We ran r2SCAN on ZnCu<sub>2</sub>Ca<sub>2</sub> (C2/c, #15) and found that its bare intraband plasma frequency ħω_p is 4.00 eV, its minimum unscreened ħω_p over polarizations is 3.63 eV, its energy of the lowest-lying plasmon is 11.01 eV, its localised surface plasmon Q factor (−ε<sub>1</sub>/ε<sub>2</sub>) for 633 nm light is 1.2, its solar absorptivity of the opaque material is 26 % and its light transmittance τ<sub>v</sub> of a 10 nm layer is 40 %.